Computed values

Ac2Co [Pnma]; r²SCAN; unit-cell volume 377.8 Å³; number of formula units Z 4
Sn4S2SeTe [Cm]; DFT-LDA; unit-cell volume 410.2 Å³; number of atoms in the cell 16
CdCuCs$_{2}$Br$_{6}$ [I4/mmm]; r²SCAN+rVV10; unit-cell volume (Z = 2) 628.4 Å³
GaNi$_{4}$Zr$_{2}$Sb [P$\bar{3}$m1]; MACE-MPA-0 (machine-learned potential); unit-cell volume 123.0 Å³; number of formula units Z 1
CdHSeF [P6cc]; r²SCAN; unit-cell volume 911.5 Å³; number of formula units Z 12
Ir$_{2}$RhV [Ama2]; r²SCAN; unit-cell volume (Z = 4) 218.4 Å³; volume per atom 13.65 Å³
stannite HgCu$_{2}$GeS$_{4}$ [I$\bar{4}$2m]; optPBE-vdW; unit-cell volume (Z = 2) 334.8 Å³
Ta$_{2}$SrPb$_{3}$O$_{9}$ [P6$_{3}$/m]; HSE; unit-cell volume (30 atoms) 480.8 Å³; volume per atom 16.03 Å³
Co$_{3}$Ce$_{2}$Si [R$\bar{3}$m]; GGA-PBE; unit-cell volume (hexagonal axes) 276.1 Å³; number of atoms in the cell 18
SnRuIrTi [I$\bar{4}$m2]; HISS; unit-cell volume 121.6 Å³; number of atoms in the cell 8; volume per atom 15.19 Å³
ZnCu$_{2}$GeSe$_{3}$Te [Cm]; PET-MAD-S 1.6 (machine-learned potential); unit-cell volume 369.9 Å³; number of formula units Z 2
SnHf$_{4}$C$_{2}$Se [P$\bar{6}$m2]; MS1; unit-cell volume (8 atoms) 131.1 Å³
LiTi$_{2}$ [P6$_{3}$/mmc]; GGA-PBEsol; unit-cell volume (6 atoms) 94.67 Å³
Mg$_{2}$PAs$_{3}$ [Cmc2$_{1}$]; HSE; unit-cell volume 582.2 Å³; number of formula units Z 4
Tb2O2S [P-3m1]; HISS; unit-cell volume 82.94 Å³; number of atoms in the cell 5
PbBa$_{3}$Br$_{4}$F$_{4}$ [P4mm]; HSE06+D3; unit-cell volume 284.6 Å³; number of atoms in the cell 12
AlCoSc$_{2}$ [P4/mmm]; MACE-MPA-0 (machine-learned potential); unit-cell volume (4 atoms) 68.72 Å³; volume per atom 17.18 Å³
Al$_{2}$ClBr$_{5}$ [Pm]; r²SCAN+D3(BJ); unit-cell volume 260.7 Å³; number of formula units Z 1
zinc-blende aluminum arsenide [F$\bar{4}$3m]; r²SCAN+rVV10; unit-cell volume (Z = 4) 181.8 Å³
barium titanate [Pm$\bar{3}$m]; DFT-LDA; unit-cell volume (5 atoms) 61.14 Å³; volume per atom 12.23 Å³
MgSnSb2 [R3m]; PBE+D3(BJ); unit-cell volume (hexagonal axes, Z = 3) 409.4 Å³; volume per atom 34.12 Å³
Cu$_{2}$BaS$_{2}$ [I4/mmm]; r²SCAN+rVV10; unit-cell volume 187.9 Å³; number of atoms in the cell 10
SnAg$_{2}$PbS$_{4}$ [I222]; GGA-PBEsol (remark: doubtful: it relaxed to a cell whose proportions differ from the given one's by over 8%); unit-cell volume 363.4 Å³; number of formula units Z 2
N$_{8}$O$_{16}$AuAs$_{7}$F$_{48}$ [P$\bar{1}$]; r²SCAN+rVV10; unit-cell volume 965.6 Å³; number of formula units Z 1; volume per atom 12.07 Å³
Mg3LaHf2 [P4/mmm]; r²SCAN; unit-cell volume 143.8 Å³; number of atoms in the cell 6; volume per atom 23.97 Å³
Cd2Cl3Br [Pmm2]; HSE06+D3(BJ); unit-cell volume 154.7 Å³; number of formula units Z 1; volume per atom 25.79 Å³
Tc$_{2}$VTi [Fm$\bar{3}$m]; r²SCAN+rVV10; unit-cell volume 224.5 Å³; number of atoms in the cell 16
Rh$_{3}$CaB$_{2}$ [P6/mmm]; r²SCAN; unit-cell volume (Z = 1) 78.06 Å³
strontium trisulfide [P$\bar{4}$2$_{1}$m]; r²SCAN; unit-cell volume 180.6 Å³; number of atoms in the cell 8
Cd$_{2}$Cs$_{2}$O$_{3}$ [P2$_{1}$/c]; r²SCANh; unit-cell volume 287.7 Å³; number of atoms in the cell 14
rock-salt barium sulfide [Fm$\bar{3}$m]; PET-OMat-S+D3(BJ) (machine-learned potential); unit-cell volume (8 atoms) 260.8 Å³
Zn$_{4}$RbSb$_{3}$O$_{12}$ [R3]; r²SCAN; unit-cell volume (hexagonal axes) 757.8 Å³; number of formula units Z 3